{"compound": "SnPb4Se4Te", "space_group": "Cm, no. 8", "method": "PET-OMat-S (machine-learned potential)", "unit cell volume (Z = 2) [Å³]": 612.6}
{"compound": "In2TlCl3", "space_group": "Cmcm, no. 63", "method": "r2SCAN+rVV10", "cell volume (Z = 4) [Å³]": 686.6, "volume per atom [Å³]": 28.61}
{"compound": "PdCo2Mn", "space_group": "P4mm, no. 99", "method": "r²SCAN", "conventional cell volume (Z = 1) [Å³]": 51.31}
{"compound": "NiAuSn2", "space_group": "P-3m1", "method": "r²SCAN", "unit cell volume (Z = 1) [Å³]": 78.12}